Y3CuAl3Si2 (P-62m) was studied in DFT-r2SCAN (remark: metallic, and in good metals electrons carry most of the heat), where its electronic thermal conductivity by Wiedemann Franz at 300 K equals 20 W/(m K), its bulk over shear modulus equals 1.50, its longitudinal sound speed equals 6.23 km/s, its transverse sound speed equals 3.70 km/s, its mean sound speed equals 4.10 km/s, its Debye temperature equals 456 K and its minimum lattice thermal conductivity equals 1.1 W/(m K).